- orthorhombic ordered Cd0.5Zn0.5S (Pna2_1), N_S, site 4a at 0.07 0.61 0.64: HSE06 transition level ε(2+/+) measured from the VBM 0.19 eV, transition level ε(2+/+) measured down from the CBM 2.49 eV, transition level ε(+/0) measured from the VBM 0.48 eV, transition level ε(+/0) measured down from the CBM 2.21 eV, transition level ε(0/-) measured from the VBM 0.61 eV, transition level ε(0/-) measured down from the CBM 2.08 eV